With r2SCAN+U, we obtain for CuNi2IrO6 (R3) (at 600 K) a median mean free path Λ of thermal energy carriers of 19 nm, a median group velocity of heat-carrying phonons of 3.1 km/s and a median phonon scattering time for heat-carrying modes of 5.7 ps.